DFT results

LaZnSi (P63/mmc) / DFT (PBEsol) / volume of the conventional unit cell 130.3 Å³ / number of formula units Z 2 / volume per atom 21.72 Å³
RaHfS3 (I4/mcm) / r2SCAN meta-GGA / unit-cell volume (20 atoms) 505.6 Å³
TiTe5 (Cmcm) / vdW-DF-cx / unit cell volume 736.1 Å³ / number of formula units Z 4 / volume per atom 30.67 Å³
Sr2ZrO4 (Pbam) / MACE-MPA-0+D3(BJ) (machine-learned potential) / cell volume V 210.9 Å³ / number of atoms in the cell 14
Na7Co2O6 (C2/c) / vdW-DF3-opt2 / volume of the unit cell 847.8 Å³ / number of formula units Z 4 / volume per atom 14.13 Å³
Al3PBi2 (P4/mmm) / r2SCAN meta-GGA / unit cell volume 129.7 Å³ / number of atoms in the cell 6
Cs2RhCl4IBr (I4mm) / DFT (PBEsol) / conventional cell volume (18 atoms) 542.4 Å³ / volume per atom 30.14 Å³
KBF4 (P6222) / DFT (PBE) / volume of the conventional unit cell (Z = 3) 347.0 Å³ / volume per atom 19.28 Å³
CdZnSe2 (Cm) / Stillinger-Weber (force field) / unit cell volume 401.6 Å³ / number of formula units Z 4
Fe2P-type Pd2Si / HSE06+D3 / cell volume V (Z = 3) 120.4 Å³ / volume per atom 13.38 Å³
BaAg2P4 (Fddd) / r2SCAN+rVV10 / unit-cell volume (56 atoms) 1208 Å³ / volume per atom 21.57 Å³
YRhZnSi (Pna21) / r2SCAN meta-GGA / cell volume V (16 atoms) 274.2 Å³